According to r2SCAN+rVV10, InI₂Br (space group P1) has an energy above hull of 8 meV/atom, a cohesive energy of 2.50 eV/atom, a density of 5.07 g/cm³ and a formation energy with spin-orbit coupling of -0.730 eV/atom.
In experiments on Na2Al2Si3O10·2H2O (Fdd2), the density is 2.25 g/cm³ (natrolite, single crystal, 298 K). According to DFT-r2SCAN, natrolite (Na₂Al₂Si₃O₁₀·2H₂O) has an energy above hull of 0.0 meV/atom, a cohesive energy of 5.40 eV/atom and a density of 2.26 g/cm³.
At the r2SCAN+rVV10 level, VTe (vanadium monotelluride) (space group P4/nmm) shows an energy above hull of 307 meV/atom, a cohesive energy of 4.05 eV/atom, a density of 5.83 g/cm³ and a formation energy with spin-orbit coupling of -0.319 eV/atom.
At the r2SCAN+rVV10 level, C6H12Cl2GeSe2 (space group Cmc21) shows an energy above hull of 98 meV/atom, a cohesive energy of 3.97 eV/atom and a density of 2.35 g/cm³.
At the r2SCAN+rVV10 level, Fr₂RbYBr₆ (space group Fm3̄m) shows an energy above hull of 31 meV/atom, a density of 4.35 g/cm³ and a formation energy with spin-orbit coupling of -2.075 eV/atom.
At the DFT-r2SCAN level, beta-MgMoO4 (space group C2/m) shows an energy above hull of 0.0 meV/atom, a cohesive energy of 5.61 eV/atom and a density of 3.81 g/cm³.
According to r2SCAN+U, K₂PuI₄Cl₂ (space group C2/m) has an energy above hull of 76 meV/atom and a density of 4.14 g/cm³.
According to r2SCAN+U, MgMnO2 (space group Fd-3m) has an energy above hull of 19 meV/atom and a density of 4.55 g/cm³.